First-principles data

We ran hybrid DFT (HSE06) on ZnRuCl6 (space group C2/m) and found that its theoretical band gap E_g is 2.12 eV.
We ran revTPSS on HfNi3 (space group Pm-3m) and found that its mean atomic volume is 12.4 Å³ per atom.
We ran HSE06+SOC on holes in GaSnF4 (space group C2/m) and found that its (S²σ/τ)_max at room temperature is 16 ×10¹⁰ W/(m K² s), its (S²σ/τ)_max at T = 600 K is 25 ×10¹⁰ W/(m K² s) and its (S²σ/τ)_max at T = 900 K is 33 ×10¹⁰ W/(m K² s).
When Y4Al3Sn (space group Pmm2) is calculated with DFT (r2SCAN), the E_form is -0.59 eV atom⁻¹.
When Sc3Hf4ZrN8 (space group R-3m) is calculated with DFT (r2SCAN), the ⟨V_Bader⟩(Sc) is 8.9 Å^3, the ⟨V_Bader⟩(Hf) is 10.9 Å^3, the ⟨V_Bader⟩(Zr) is 11.5 Å^3 and the ⟨V_Bader⟩(N) is 12.9 Å^3.
When VMnCoAl (space group P4mm) is calculated with r2SCAN+SOC, the orbital contribution to the V magnetic moment with spins oriented along the c axis is -0.003 μB and the μ_orb of V (spins ∥ a) is -0.003 μB.
When NbNi15Sb4 (space group P4/mmm) is calculated with DFT (r2SCAN), the ⟨V_Bader⟩(Nb) is 12.2 Å^3, the ⟨V_Bader⟩(Ni) is 11.5 Å^3 and the ⟨V_Bader⟩(Sb) is 16.4 Å^3.
We ran r2SCAN+rVV10 on La4C2Br5 (space group Immm) and found that its partial DOS of La 5d states at E_F per eV and La atom is 0.39, its partial DOS of La 4f states at E_F per eV and La atom is 0.033, its partial DOS of C 2p states at E_F per eV and C atom is 0.016 and its partial DOS of Br 4p states at E_F per eV and Br atom is 0.027.
We ran hybrid DFT (HSE06) on RhGa4Al (space group I4/mcm) and found that its electronic DOS in a window of about ±0.4 eV centered on the Fermi energy is 0.296 states/eV per atom, its G_H is 32.33 GPa, its Young's modulus E in the Hill approximation is 87.59 GPa, its elastic tensor component C11 is 148.9 GPa, its elastic tensor component C12 is 49.65 GPa and its elastic tensor component C13 is 81.34 GPa.
When HfZrO (space group P21/c) is calculated with DFT (r2SCAN), the imaginary dielectric function ε_2 (interband only) at 0.5 eV is 35, the imaginary dielectric function ε_2 (interband only) at 0.75 eV is 28, the imaginary dielectric function ε_2 (interband only) at 1 eV is 29, the imaginary dielectric function ε_2 (interband only) at 1.25 eV is 20, the imaginary dielectric function ε_2 (interband only) at 1.5 eV is 18 and the imaginary dielectric function ε_2 (interband only) at 2 eV is 16.
When Na3MgMn2O6 (space group P1) is calculated with r2SCAN+U, the antiferromagnetic transition temperature is 39 K, the mean-field ordering temperature is 101 K and the Θ_CW is 51 K.
We ran DFT (r2SCAN) on YTaGa (space group P4/nmm) and found that its nearest-neighbour Ta–Ga distance is 2.82 Å and its nearest-neighbour Y–Ga distance is 2.95 Å.
We ran hybrid DFT (HSE06) on Ag2TiV2Se6 (space group C2/m) and found that its theoretical band gap E_g is 0.16 eV.
When Ca2Ni3AlGe4 (space group P-4m2) is calculated with DFT (r2SCAN), the reflectance dip wavelength is 490 nm and the reflectivity at the dip wavelength is 31 %.
When Nb17O47 (space group P2/m) (fixed W17O47 cell) is calculated with DFT (LDA), the electronic DOS in a window of about ±0.4 eV centered on the Fermi energy is 0.534 states/eV per atom.
We ran DFT (r2SCAN) on Cu2ZrGe (space group Cmcm) and found that its absorption cross section per unit volume of a small sphere in water from 400 to 700 nm is 13 μm²/μm³ and its absorption cross section per unit volume of a small sphere in water from 700 to 1350 nm is 4.0 μm²/μm³.
We ran DFT (r2SCAN) on WGe2 (space group Pnma) and found that its ⟨V_Bader⟩(W) is 16.1 Å^3 and its ⟨V_Bader⟩(Ge) is 15.6 Å^3.
When IrPd4Pt4 (space group I4/mmm) is calculated with DFT (r2SCAN), the magnetisation μ_0M is 0.34 T and the P(E_F) is -40 %.
We ran r2SCAN+rVV10 on InGa3O6 (space group P-1) and found that its total magnetic moment per atom is 0.00 μ_B/atom.
When AlB2N3 (space group P63mc) (-1% (0001) biaxial strain) is calculated with DD-RSH-CAM, the theoretical band gap E_g is 5.91 eV.
When Sc12AgAl3 (space group P4/mmm) is calculated with DFT (r2SCAN), the electronic density of states at the Fermi level N(E_F) is 0.91 per eV per atom.
When NaLiO (space group Cmmm) is calculated with RPA@r2SCAN (remark: doubtful: the cell and its end members may not have kept one structure), the ΔH_mix relative to Li2O (P42/mnm) and Na2O (P42/mnm) is 34.47 meV/atom.
We ran r2SCAN with the gap of HSE06, with independent particles on GdTeBr (space group Pmmn) and found that its imaginary part of the film's refractive index at 193 nm is 1.26 and its film RI at 193 nm is 2.09.
We ran DFT (PBEsol) on ZrRhNiCu (space group Pmmm) and found that its bulk modulus is 192 GPa.
We ran the Boltzmann equation for a metal (r2SCAN, scaled by Ziman's formula, with PBEsol's spin-orbit correction) on Pd3Bi2S2 (space group I213) and found that its phonon contribution to the resistivity at 77 K from Ziman's formula with the r2SCAN functional and any spin-orbit coupling (SOC) correction is 14.15 uOhm cm.
We ran r2SCAN+rVV10 on Rb2KCd2Cl7 (space group I4/mmm) and found that its ΔE(VB1–VB2) is 0.02 eV.
We ran hybrid DFT (HSE06) on Cu2ZnSiSe4 (space group Fmm2) and found that its theoretical band gap E_g is 1.60 eV. Measurements on Cu2ZnSiSe4 (wurtz-stannite, Pmn21) find a band gap of 2.2 eV (300 K, indirect).
We ran r2SCAN+rVV10 on Sr2InGeTe5 (space group Cmc21) and found that its partial DOS of Te 5p states at E_F per eV and Te atom is 0.40.
When Ag2BiCuF8 (space group P-1) is calculated with DFT (r2SCAN), the elastic stiffness C24 is 1.5 GPa, the elastic stiffness C25 is -1.4 GPa, the elastic stiffness C26 is -6.9 GPa, the elastic stiffness C34 is -5.0 GPa, the elastic stiffness C35 is -1.0 GPa and the elastic stiffness C36 is -0.8 GPa.
When V3O2F5 (space group Immm) is calculated with r2SCAN+U (remark: without LO-TO splitting), the highest phonon wavenumber at q = 0 (without LO–TO splitting) is 718 cm^-1.
When a randomly substituted solid solution of SixCr1−xSe2 (x = 0.938) (space group P21/c) is calculated with r2SCAN+rVV10, the mixing energy is 4.4 meV/atom, the mixing enthalpy interaction parameter is 0.227 eV per shared site, the net spin magnetization is 0.04 μ_B/atom, the ρ_calc is 3.83 g/cm3 and the volume in excess of the Vegard's law prediction is 0.1 %.
We ran DFT (r2SCAN) on MnNi6In (space group P4/mmm) and found that its mean atomic volume is 11.9 Å³ per atom.